At the r²SCAN level, AgNb2 in C2/m shows a cell parameter a of 4.356 Å, a b-axis lattice constant of 3.442 Å, a c lattice constant of 7.382 Å, a mass per unit volume of 9.221 g/cm^3, an average nearest-neighbour interatomic distance of 2.776 Å and a mean bond length at the Ag site for 12-fold coordination of 2.982 Å.